Computed values

r2SCAN meta-GGA run on monoclinic EuBS3O12 (C2/c) finished: electron density of states mass = 8.9 m_e, effective density of conduction states at 300 K = 6.7e+20 per cm³, distance to the next conduction band of its spin = 0.00 eV, distance to the conduction bottom of the other spin = 3.97 eV, hole mass = 35 m_e, hole density of states mass = 10 m_e
r2SCAN+rVV10 run on CsZn2SbBr8 (R-3) finished: electron density of states mass = 1.5 m_e, effective density of conduction states at 300 K = 4.8e+19 per cm³, distance to the next conduction band = 0.19 eV, hole mass = 8.2 m_e, hole density of states mass = 13 m_e, effective density of valence states at 300 K = 1.2e+21 per cm³
r2SCAN+rVV10 run on Y2AgAuSe4 (P-6m2) finished: electron density of states mass = 1.2 m_e, effective density of conduction states at 300 K = 3.2e+19 per cm³, distance to the next conduction band = 0.46 eV, hole mass = 0.59 m_e, hole density of states mass = 0.91 m_e, effective density of valence states at 300 K = 2.2e+19 per cm³
r2SCAN+rVV10 run on cubic Rb3NbSe4 (I-43m) finished: electron density of states mass = 1.7 m_e, effective density of conduction states at 300 K = 5.3e+19 per cm³, distance to the next conduction band = 0.00 eV, hole mass = 1.5 m_e, hole density of states mass = 3.0 m_e, effective density of valence states at 300 K = 1.3e+20 per cm³
r2SCAN meta-GGA run on monoclinic K3NaRu2O8 (C2/c) finished: electron density of states mass = 16 m_e, effective density of conduction states at 300 K = 1.6e+21 per cm³, distance to the next conduction band of its spin = 0.00 eV, hole mass = 15 m_e, hole density of states mass = 12 m_e, effective density of valence states at 300 K = 1.1e+21 per cm³
r2SCAN+rVV10 run on monoclinic C13H16S5 (P2_1) finished: electron density of states mass = 6.6 m_e, effective density of conduction states at 300 K = 4.3e+20 per cm³, distance to the next conduction band = 0.27 eV, hole mass = 8.6 m_e, hole density of states mass = 7.9 m_e, effective density of valence states at 300 K = 5.5e+20 per cm³
r2SCAN+U run on orthorhombic Y2CrSbO7 (Imma) finished: electron density of states mass = 0.48 m_e, effective density of conduction states at 300 K = 8.4e+18 per cm³, distance to the next conduction band of its spin = 0.52 eV, distance to the conduction bottom of the other spin = 0.04 eV, hole mass = 2.0 m_e, hole density of states mass = 1.3 m_e
r2SCAN meta-GGA run on monoclinic BaInF6 (P2/c) finished: electron density of states mass = 17 m_e, effective density of conduction states at 300 K = 1.7e+21 per cm³, distance to the next conduction band of its spin = 0.00 eV, hole mass = 26 m_e, hole density of states mass = 22 m_e, effective density of valence states at 300 K = 2.6e+21 per cm³
r2SCAN+rVV10 run on monoclinic K2ScSbTe4 (P2/m) finished: electron density of states mass = 0.52 m_e, effective density of conduction states at 300 K = 9.4e+18 per cm³, distance to the next conduction band = 0.09 eV, hole mass = 0.88 m_e, hole density of states mass = 1.9 m_e, effective density of valence states at 300 K = 6.7e+19 per cm³
r2SCAN meta-GGA run on monoclinic RaLaF5 (C2/c) finished: electron density of states mass = 31 m_e, effective density of conduction states at 300 K = 4.3e+21 per cm³, distance to the next conduction band = 0.00 eV, hole mass = 6.5 m_e, hole density of states mass = 8.1 m_e, effective density of valence states at 300 K = 5.8e+20 per cm³
r2SCAN meta-GGA run on monoclinic Na3ScAs2Se6 (C2/m) finished: electron density of states mass = 1.5 m_e, effective density of conduction states at 300 K = 4.5e+19 per cm³, distance to the next conduction band = 0.34 eV, hole mass = 0.53 m_e, hole density of states mass = 1.4 m_e, effective density of valence states at 300 K = 4.1e+19 per cm³
r2SCAN+rVV10 run on trigonal CsInBiH (P3m1) finished: electron density of states mass = 0.073 m_e, effective density of conduction states at 300 K = 4.9e+17 per cm³, distance to the next conduction band = 2.81 eV, hole mass = 0.41 m_e, hole density of states mass = 1.1 m_e, effective density of valence states at 300 K = 3e+19 per cm³
r2SCAN meta-GGA run on orthorhombic Rb2Pd3S4 (Fmmm) finished: electron density of states mass = 2.3 m_e, effective density of conduction states at 300 K = 8.6e+19 per cm³, distance to the next conduction band = 0.29 eV, hole mass = 2.9 m_e, hole density of states mass = 2.6 m_e, effective density of valence states at 300 K = 1e+20 per cm³
r2SCAN meta-GGA run on tetragonal LiGa(SeO3)2 (I-42d) finished: electron density of states mass = 6.7 m_e, effective density of conduction states at 300 K = 4.3e+20 per cm³, distance to the next conduction band = 0.00 eV, hole mass = 25 m_e, hole density of states mass = 24 m_e, effective density of valence states at 300 K = 2.9e+21 per cm³
r2SCAN+rVV10 run on triclinic C21H12ClN3O (P-1) finished: electron density of states mass = 11 m_e, effective density of conduction states at 300 K = 9.4e+20 per cm³, distance to the next conduction band = 0.04 eV, hole mass = 19 m_e, hole density of states mass = 9.4 m_e, effective density of valence states at 300 K = 7.3e+20 per cm³
r2SCAN+rVV10 run on triclinic C16H8F8I4S2 (P-1) finished: electron density of states mass = 1.6 m_e, effective density of conduction states at 300 K = 5.3e+19 per cm³, distance to the next conduction band = 0.11 eV, hole mass = 3.3 m_e, hole density of states mass = 5.7 m_e, effective density of valence states at 300 K = 3.4e+20 per cm³
r2SCAN+U+rVV10 run on FeI3Cl4 (Imm2) finished: electron density of states mass = 3.1 m_e, effective density of conduction states at 300 K = 1.4e+20 per cm³, distance to the next conduction band of its spin = 0.19 eV, hole mass = 4.2 m_e, hole density of states mass = 3.5 m_e, effective density of valence states at 300 K = 1.6e+20 per cm³
r2SCAN meta-GGA run on orthorhombic RuTeSe (Fdd2) finished: electron density of states mass = 3.2 m_e, effective density of conduction states at 300 K = 1.4e+20 per cm³, distance to the next conduction band = 0.00 eV, hole mass = 0.62 m_e, hole density of states mass = 1.0 m_e, effective density of valence states at 300 K = 2.6e+19 per cm³
r2SCAN meta-GGA run on SrTi(BO3)2 (R-3) finished: electron density of states mass = 4.8 m_e, effective density of conduction states at 300 K = 2.7e+20 per cm³, distance to the next conduction band = 0.12 eV, hole mass = 2.4 m_e, hole density of states mass = 5.8 m_e, effective density of valence states at 300 K = 3.5e+20 per cm³
r2SCAN meta-GGA run on monoclinic Ba2PdIrO6 (C2/m) finished: electron density of states mass = 13 m_e, effective density of conduction states at 300 K = 1.2e+21 per cm³, distance to the next conduction band of its spin = 0.43 eV, hole mass = 7.0 m_e, hole density of states mass = 11 m_e, effective density of valence states at 300 K = 9.4e+20 per cm³
r2SCAN meta-GGA run on Y2CS (P63/mmc) finished: electron density of states mass = 0.85 m_e, effective density of conduction states at 300 K = 2e+19 per cm³, distance to the next conduction band = 0.50 eV, hole mass = 0.57 m_e, hole density of states mass = 0.86 m_e, effective density of valence states at 300 K = 2e+19 per cm³
r2SCAN+rVV10 run on trigonal KNaIrCl6 (P-31c) finished: electron density of states mass = 6.4 m_e, effective density of conduction states at 300 K = 4e+20 per cm³, distance to the next conduction band of its spin = 0.01 eV, hole mass = 11 m_e, hole density of states mass = 8.4 m_e, effective density of valence states at 300 K = 6.1e+20 per cm³
r2SCAN+U run on Na2BaU2O7 (I4/mmm) finished: electron density of states mass = 16 m_e, effective density of conduction states at 300 K = 1.6e+21 per cm³, distance to the next conduction band of its spin = 0.00 eV, hole density of states mass = 37 m_e, effective density of valence states at 300 K = 5.6e+21 per cm³, distance to the next valence band of its spin = 0.00 eV
r2SCAN meta-GGA run on cubic Li6CaCl8 (Fm-3m) finished: electron density of states mass = 0.89 m_e, effective density of conduction states at 300 K = 2.1e+19 per cm³, distance to the next conduction band = 0.00 eV, hole mass = 2.3 m_e, hole density of states mass = 7.3 m_e, effective density of valence states at 300 K = 5e+20 per cm³